[r²SCAN] InPdTh [P-62m]: net spin moment = 0.00 μ_B/atom
[GGA-PBE] Os4RhTa4 [P4/mmm]: net spin moment = 0.00 μ_B/atom
[GGA-PBE] Er3LaN2O3 [Cmcm] (remark: 4f moments left out): net spin moment = 0.00 μ_B/atom
[r2SCAN+rVV10] IInS3Ta [P21/m]: net spin moment = 0.00 μ_B/atom
[r²SCAN] LaCdTl [P63mc]: net spin moment = 0.00 μ_B/atom
[r2SCAN+rVV10] Hg2InTaO6 [R-3]: net spin moment = 0.00 μ_B/atom
[HSE06+D3] IrPSe [P213]: net spin moment = 0.00 μ_B/atom
[r2SCAN+U] GeMnO2 [C2/c]: net spin moment = 0.00 μ_B/atom
[r²SCAN] BiCl5Hg2 [Pmc21]: net spin moment = 0.00 μ_B/atom
[r²SCAN] LiNdO6Ti2 [R3] (remark: 4f moments left out): net spin moment = 0.00 μ_B/atom
[r²SCAN] Li3FeH5 [Imm2]: net spin moment = 0.00 μ_B/atom
[r2SCAN+rVV10] HMgP [C2]: net spin moment = 0.00 μ_B/atom
[rev-vdW-DF2] BiSeY [P4/nmm]: net spin moment = 0.00 μ_B/atom
[r²SCAN] Sr2PtAu [Fm-3m]: net spin moment = 0.00 μ_B/atom
[r²SCAN] B2Eu2LaPt7 [R-3m]: net spin moment = 0.00 μ_B/atom
[GGA-PBE] Ce2Fe15Mn2 [R-3m]: net spin moment = 1.43 μ_B/atom